Computed values

According to HSE, potassium tin tribromide (KSnBr₃) (space group #161) has an elastic stiffness constant C33 of 4.95 GPa, an elastic stiffness constant C44 of 3.16 GPa, a highest Gamma-point phonon wavenumber of the calculated cell of 178.9 1/cm, a Poisson's ratio ν_H in the Hill approximation of 0.249, a longitudinal acoustic velocity (polycrystalline average) of 1.554 km/s and a transverse wave speed c_T in a polycrystalline solid of 0.898 km/s. According to r²SCAN, Y₂RhSi₃ (space group #69) has a ΔE_f of -1.0 eV per atom. At the r2SCAN+rVV10 level, F-43m BeTe(110) on P-4m2 AlGaAs2(112) [zincblende (110)], fit 4 (remark: this method missed its lab check) shows a hole barrier from BeTe into AlGaAs₂ of -0.02 eV and an electron barrier from AlGaAs₂ into BeTe of 0.64 eV. According to PBE0, TeSe₂ (space group #12) (-3% isotropic strain within the (100) plane) has a calculated band gap of 1.7 eV.